Computed values

La4SiTe2S in P2/m, monoclinic | r2SCAN+rVV10 | density of states at the Fermi level with spin-orbit coupling 0.42 per eV per atom
Ta6W in C2/m, monoclinic | r²SCAN | density of states at the Fermi level with spin-orbit coupling 1.07 per eV per atom | SOC-corrected cohesive energy 7.56 eV per atom
SrCoSn2 in Cmcm, orthorhombic | r²SCAN | density of states at the Fermi level with spin-orbit coupling 0.41 per eV per atom
MoCoIr2 in Ama2 | r²SCAN | density of states at the Fermi level with spin-orbit coupling 0.51 per eV per atom